Simulation summary

formula & symmetry & method & result \\
\hline
NaTi$_6$B$_{10}$Sb$_2$ & #164 & r²SCAN+rVV10 & conventional cell volume 209.8 Å³; number of atoms in the cell 19 \\
ThRu$_2$P$_2$ & #62 & r²SCAN & conventional cell volume (20 atoms) 328.6 Å³ \\